Y4As3Se [Pm-3m, cubic], spin-orbit: if heavy / phonons alone in r2SCAN, at 300 K / phonon-limited resistivity at 300 K in r2SCAN, with any correction for spin-orbit coupling: 19.09 μΩ cm / mean free path of electrons at 300 K in r2SCAN, with any correction for spin-orbit coupling: 15.0 nm